Calculated properties

formula	space group	theory	remark	result
orthorhombic Al4SrBaGe4	Cmmm, no. 65	r²SCAN	doubtful: it relaxed to a cell whose proportions differ from the given one's by over 8%	cell volume V (20 atoms) 461.8 Å³; volume per atom 23.09 Å³
Na2VBr2Cl2	Cmmm	r2SCAN+U+rVV10	-	volume of the conventional unit cell 344.8 Å³; number of atoms in the cell 14
scheelite-type NaO4I	I41/a	PBEsol	-	unit cell volume 337.1 Å³; number of formula units Z 4
Ba2ZrTiO6	Fm-3m	PBEsol	-	unit cell volume 542.1 Å³; number of atoms in the cell 40
tetragonal Cu2NiCo	P4mm, no. 99	PBEsol	-	volume of the conventional unit cell (4 atoms) 43.41 Å³
rhombohedral ZnAg2La4Mg	R-3m, no. 166	HSE06	-	cell volume V (hexagonal axes, 24 atoms) 692.4 Å³
hexagonal In3Ru2Ta3	P-62m, no. 189	SCAN+rVV10	-	conventional cell volume (8 atoms) 142.2 Å³
monoclinic InSc5	Cm, no. 8	r²SCAN	-	unit cell volume 288.4 Å³; number of formula units Z 2
monoclinic CoCa2O4	P21/c, no. 14	r2SCAN+U	-	unit cell volume 365.4 Å³; number of formula units Z 4
tetragonal InPd2Ta	P4/mmm, no. 123	HSE06	-	conventional cell volume 69.30 Å³; number of formula units Z 1
monoclinic FeV2Nb3	P2/m, no. 10	PET-OMat-S (machine-learned potential)	-	unit cell volume 92.03 Å³; number of formula units Z 1; volume per atom 15.34 Å³
trigonal Hf3S2Te4	P3m1, no. 156	rev-vdW-DF2	-	cell volume V (Z = 1) 244.6 Å³; volume per atom 27.18 Å³